monoclinic Ga<sub>2</sub>AlP<sub>2</sub>N (Cm) by LDA -> unit cell volume 199.5 Å³, number of atoms in the cell 12
cubic Y<sub>2</sub>BiTe (Fd-3m) by r2SCAN -> unit cell volume 1951 Å³, number of atoms in the cell 64, volume per atom 30.48 Å³
LuTaN2O (Pmc21) by MACE-MPA-0 (machine-learned potential) -> unit cell volume 128.3 Å³, number of formula units Z 2
Sr2MgSb2 (Cmc21) by r²SCAN+SOC -> unit cell volume 685.8 Å³, number of formula units Z 4, volume per atom 34.29 Å³
SnSi2 (Fm-3m) by PBE -> unit cell volume (Z = 4) 281.8 Å³, volume per atom 23.49 Å³
monoclinic La<sub>8</sub>Au<sub>2</sub>In (C2/m) by r2SCAN -> volume of the conventional unit cell 706.4 Å³, number of formula units Z 2
tetragonal CuMg<sub>30</sub>FeO<sub>32</sub> (P4/mmm) by r²SCAN+U -> unit cell volume 597.1 Å³, number of atoms in the cell 64
orthorhombic Li<sub>2</sub>PbHfSe<sub>4</sub> (Pmm2) by PBEsol -> cell volume (Z = 1) 182.9 Å³
trigonal Ga<sub>6</sub>N<sub>3</sub>PAs<sub>2</sub> (P31m) by PET-OMAD-S (machine-learned potential) -> unit cell volume (12 atoms) 194.9 Å³, volume per atom 16.24 Å³
hexagonal Zr<sub>3</sub>PdAl<sub>3</sub>Si<sub>2</sub> (P-62m) by PET-OMat-S (machine-learned potential) -> unit-cell volume (9 atoms) 154.4 Å³
monoclinic Li<sub>4</sub>Al<sub>8</sub>Nb<sub>3</sub>VN<sub>16</sub> (P2<sub>1</sub>) by r2SCAN -> unit cell volume (Z = 2) 714.9 Å³
tetragonal Sn<sub>3</sub>Si (P-4m2) by WC -> cell volume 123.4 Å³, number of formula units Z 1
BaNiInO4 (R-3) by r²SCAN+U -> cell volume (hexagonal axes, Z = 18) 1663 Å³, volume per atom 13.20 Å³
tetragonal TaNbMo<sub>2</sub> (P4/mmm) by rMS-RPBEl -> cell volume V (4 atoms) 66.22 Å³, volume per atom 16.55 Å³
BaCr(PO4)2 (C2/m) by r²SCAN+U -> volume of the unit cell 317.5 Å³, number of formula units Z 2, volume per atom 13.23 Å³
rhombohedral SnO (R-3) by PBE -> unit-cell volume (hexagonal axes) 828.0 Å³, number of atoms in the cell 36, volume per atom 23.00 Å³
cubic VCd<sub>3</sub> (Pm-3m) by r2SCAN -> unit cell volume (4 atoms) 78.98 Å³, volume per atom 19.75 Å³
monoclinic Ta<sub>3</sub>Nb<sub>4</sub>VN<sub>8</sub> (Cm) by r2SCAN -> volume of the conventional unit cell (32 atoms) 338.2 Å³
rhombohedral CsGeI<sub>3</sub> by r²SCAN+rVV10 -> cell volume V (hexagonal axes) 633.4 Å³, number of formula units Z 3
tetragonal LuNbO<sub>4</sub> (P-4m2) by SevenNet-0+D3(BJ) (machine-learned potential) -> unit-cell volume 65.62 Å³, number of atoms in the cell 6
trigonal Ga<sub>4</sub>PSb<sub>3</sub> (P3m1) by PBEsol -> unit cell volume (8 atoms) 210.7 Å³
orthorhombic RbTiSSe (Pmm2) by PET-OMat-S (machine-learned potential) -> cell volume V 131.1 Å³, number of atoms in the cell 4
cubic RbO (F-43m) by LDA -> unit cell volume 218.2 Å³, number of atoms in the cell 8, volume per atom 27.27 Å³
cubic PdGa (Pm-3m) by r2SCAN -> cell volume V 29.15 Å³, number of formula units Z 1
orthorhombic Sr<sub>2</sub>OI<sub>2</sub> (Cmmm) by PBE -> volume of the conventional unit cell (10 atoms) 318.0 Å³, volume per atom 31.80 Å³
orthorhombic Ni<sub>5</sub>Ga<sub>2</sub>C (Cmmm) by r2SCAN -> volume of the unit cell (Z = 12) 1044 Å³
rhombohedral CsMgCl<sub>3</sub> (R-3m) by PBEsol -> volume of the conventional unit cell (hexagonal axes, Z = 9) 1206 Å³
monoclinic S (P2<sub>1</sub>/c) by PET-OMat-S+D3(BJ) (machine-learned potential) -> unit-cell volume (28 atoms) 648.7 Å³
rhombohedral BaHfAs<sub>2</sub> (R-3m) by PBEsol -> unit-cell volume (hexagonal axes, Z = 3) 306.5 Å³
CdP4 (P21/c) by r²SCAN-L -> cell volume V 207.5 Å³, number of atoms in the cell 10
monoclinic NbVP<sub>8</sub> (C2) by PBEsol -> volume of the unit cell 324.8 Å³, number of atoms in the cell 20, volume per atom 16.24 Å³
tetragonal La<sub>2</sub>Pt<sub>4</sub>GeP<sub>3</sub> (P-4m2) by r2SCAN -> unit cell volume (10 atoms) 183.4 Å³